First-principles data

LaRh5Sn2 (space group Immm) by r2SCAN -> plasma frequency 3.01 eV, root-mean-square Fermi velocity 3.16 ×10⁵ m/s, resistivity–mean free path product (ρλ) 18.5 ×10⁻¹⁶ Ω m², minimum plasma frequency 2.73 eV, plasma frequency along the direction where it is highest 3.15 eV, ρλ along the most favorable axis 16.7 ×10⁻¹⁶ Ω m²
Bi3Sn2In7 (space group P2/m, monoclinic) by r2SCAN+rVV10 -> plasma frequency 5.88 eV, root-mean-square Fermi velocity 9.01 ×10⁵ m/s, resistivity–mean free path product (ρλ) 13.7 ×10⁻¹⁶ Ω m², minimum plasma frequency 5.37 eV, plasma frequency along the direction where it is highest 6.39 eV, ρλ along the most favorable axis 12.1 ×10⁻¹⁶ Ω m²
Ga4Ir2Ru (space group I4/mmm, tetragonal) by r2SCAN -> plasma frequency 4.15 eV, root-mean-square Fermi velocity 5.59 ×10⁵ m/s, resistivity–mean free path product (ρλ) 18.3 ×10⁻¹⁶ Ω m², minimum plasma frequency 3.95 eV, plasma frequency along the direction where it is highest 4.51 eV, ρλ along the most favorable axis 15.7 ×10⁻¹⁶ Ω m²
Ca2Cu5Al5 (space group Pmmm) by r2SCAN -> plasma frequency 5.04 eV, root-mean-square Fermi velocity 6.57 ×10⁵ m/s, resistivity–mean free path product (ρλ) 13.9 ×10⁻¹⁶ Ω m², minimum plasma frequency 4.66 eV, plasma frequency along the direction where it is highest 5.64 eV, ρλ along the most favorable axis 11.5 ×10⁻¹⁶ Ω m²
ZnIn3 (space group R-3m) by r2SCAN -> plasma frequency 9.52 eV, root-mean-square Fermi velocity 15.1 ×10⁵ m/s, resistivity–mean free path product (ρλ) 8.50 ×10⁻¹⁶ Ω m², minimum plasma frequency 8.46 eV, plasma frequency along the direction where it is highest 10.00 eV, ρλ along the most favorable axis 7.71 ×10⁻¹⁶ Ω m²
Sr4IrIn (space group C2/c) by r2SCAN -> plasma frequency 2.06 eV, root-mean-square Fermi velocity 3.76 ×10⁵ m/s, resistivity–mean free path product (ρλ) 47.1 ×10⁻¹⁶ Ω m², minimum plasma frequency 1.70 eV, plasma frequency along the direction where it is highest 2.55 eV, ρλ along the most favorable axis 33.1 ×10⁻¹⁶ Ω m²
Y2Nb3Si4 (space group P41212) by r2SCAN -> plasma frequency 1.75 eV, root-mean-square Fermi velocity 2.44 ×10⁵ m/s, resistivity–mean free path product (ρλ) 42.3 ×10⁻¹⁶ Ω m², minimum plasma frequency 1.30 eV, plasma frequency along the direction where it is highest 1.94 eV, ρλ along the most favorable axis 36.5 ×10⁻¹⁶ Ω m²
RuMo3V6 (space group P21/m, monoclinic) by r2SCAN -> plasma frequency 5.10 eV, root-mean-square Fermi velocity 4.72 ×10⁵ m/s, resistivity–mean free path product (ρλ) 9.63 ×10⁻¹⁶ Ω m², minimum plasma frequency 4.83 eV, plasma frequency along the direction where it is highest 5.39 eV, ρλ along the most favorable axis 8.75 ×10⁻¹⁶ Ω m²
La10Ge3Se7 (space group C2/m, monoclinic) by r2SCAN+rVV10 -> plasma frequency 3.31 eV, root-mean-square Fermi velocity 5.79 ×10⁵ m/s, resistivity–mean free path product (ρλ) 26.6 ×10⁻¹⁶ Ω m², minimum plasma frequency 3.18 eV, plasma frequency along the direction where it is highest 3.41 eV, ρλ along the most favorable axis 25.0 ×10⁻¹⁶ Ω m²
Ti4AsSe5 (space group C2/m) by r2SCAN -> plasma frequency 2.36 eV, root-mean-square Fermi velocity 2.78 ×10⁵ m/s, resistivity–mean free path product (ρλ) 26.4 ×10⁻¹⁶ Ω m², minimum plasma frequency 1.46 eV, plasma frequency along the direction where it is highest 3.11 eV, ρλ along the most favorable axis 16.4 ×10⁻¹⁶ Ω m²
Mg4IrPdSi2 (space group P-6m2) by r2SCAN -> plasma frequency 4.88 eV, root-mean-square Fermi velocity 9.64 ×10⁵ m/s, resistivity–mean free path product (ρλ) 20.5 ×10⁻¹⁶ Ω m², minimum plasma frequency 0.69 eV, plasma frequency along the direction where it is highest 5.96 eV, ρλ along the most favorable axis 13.8 ×10⁻¹⁶ Ω m²
Ir2Ni4Fe (space group C2/m, monoclinic) by r2SCAN -> plasma frequency 4.12 eV, root-mean-square Fermi velocity 2.99 ×10⁵ m/s, resistivity–mean free path product (ρλ) 9.79 ×10⁻¹⁶ Ω m², minimum plasma frequency 3.58 eV, plasma frequency along the direction where it is highest 4.73 eV, ρλ along the most favorable axis 7.52 ×10⁻¹⁶ Ω m²
AlAg3La3 (space group C2/m, monoclinic) by r2SCAN -> plasma frequency 2.32 eV, root-mean-square Fermi velocity 2.43 ×10⁵ m/s, resistivity–mean free path product (ρλ) 24.5 ×10⁻¹⁶ Ω m², minimum plasma frequency 1.90 eV, plasma frequency along the direction where it is highest 2.88 eV, ρλ along the most favorable axis 16.6 ×10⁻¹⁶ Ω m²
L21 SnMnCu2 by r2SCAN -> plasma frequency 6.40 eV, root-mean-square Fermi velocity 9.55 ×10⁵ m/s, resistivity–mean free path product (ρλ) 12.0 ×10⁻¹⁶ Ω m², spin polarization of the current 35 %
MoSc8 (space group I4/mmm, tetragonal) by r2SCAN -> plasma frequency 1.66 eV, root-mean-square Fermi velocity 1.56 ×10⁵ m/s, resistivity–mean free path product (ρλ) 30.0 ×10⁻¹⁶ Ω m², minimum plasma frequency 1.49 eV, plasma frequency along the direction where it is highest 1.94 eV, ρλ along the most favorable axis 22.3 ×10⁻¹⁶ Ω m²
Zr3AsN (space group Cmcm, orthorhombic) by r2SCAN -> plasma frequency 3.13 eV, root-mean-square Fermi velocity 4.58 ×10⁵ m/s, resistivity–mean free path product (ρλ) 24.5 ×10⁻¹⁶ Ω m², minimum plasma frequency 2.30 eV, plasma frequency along the direction where it is highest 3.54 eV, ρλ along the most favorable axis 17.9 ×10⁻¹⁶ Ω m²
Al12NiSc4 (space group Im-3m, cubic) by r2SCAN -> plasma frequency 3.04 eV, root-mean-square Fermi velocity 4.10 ×10⁵ m/s, resistivity–mean free path product (ρλ) 23.9 ×10⁻¹⁶ Ω m²
Sr2Pt2Si (space group C2/c) by r2SCAN -> plasma frequency 2.78 eV, root-mean-square Fermi velocity 4.03 ×10⁵ m/s, resistivity–mean free path product (ρλ) 28.2 ×10⁻¹⁶ Ω m², minimum plasma frequency 1.50 eV, plasma frequency along the direction where it is highest 4.30 eV, ρλ along the most favorable axis 12.8 ×10⁻¹⁶ Ω m²
pyrite-type SiAs2 by r2SCAN -> plasma frequency 3.08 eV, root-mean-square Fermi velocity 6.87 ×10⁵ m/s, resistivity–mean free path product (ρλ) 36.3 ×10⁻¹⁶ Ω m²
Au7Sb3 (space group Immm, orthorhombic) by r2SCAN -> plasma frequency 6.15 eV, root-mean-square Fermi velocity 8.73 ×10⁵ m/s, resistivity–mean free path product (ρλ) 12.5 ×10⁻¹⁶ Ω m², minimum plasma frequency 5.27 eV, plasma frequency along the direction where it is highest 6.87 eV, ρλ along the most favorable axis 10.9 ×10⁻¹⁶ Ω m²
TiNbMoPd (space group P4mm) by r2SCAN -> plasma frequency 4.44 eV, root-mean-square Fermi velocity 4.02 ×10⁵ m/s, resistivity–mean free path product (ρλ) 10.7 ×10⁻¹⁶ Ω m², minimum plasma frequency 4.25 eV, plasma frequency along the direction where it is highest 4.53 eV, ρλ along the most favorable axis 10.4 ×10⁻¹⁶ Ω m²
Ag4Au3 (space group C2/m) by r2SCAN -> plasma frequency 7.44 eV, root-mean-square Fermi velocity 12.3 ×10⁵ m/s, resistivity–mean free path product (ρλ) 11.4 ×10⁻¹⁶ Ω m², minimum plasma frequency 6.88 eV, plasma frequency along the direction where it is highest 7.95 eV, ρλ along the most favorable axis 9.78 ×10⁻¹⁶ Ω m²
Ga6Pt3La2 (space group P-62m, hexagonal) by r2SCAN -> plasma frequency 3.80 eV, root-mean-square Fermi velocity 4.94 ×10⁵ m/s, resistivity–mean free path product (ρλ) 17.8 ×10⁻¹⁶ Ω m², minimum plasma frequency 3.32 eV, plasma frequency along the direction where it is highest 4.61 eV, ρλ along the most favorable axis 10.9 ×10⁻¹⁶ Ω m²
CrAg2H2F8 (space group C2/m, monoclinic) by r2SCAN+U -> plasma frequency 0.88 eV, root-mean-square Fermi velocity 1.22 ×10⁵ m/s, resistivity–mean free path product (ρλ) 79.0 ×10⁻¹⁶ Ω m², minimum plasma frequency 0.68 eV, plasma frequency along the direction where it is highest 1.08 eV, ρλ along the most favorable axis 56.0 ×10⁻¹⁶ Ω m²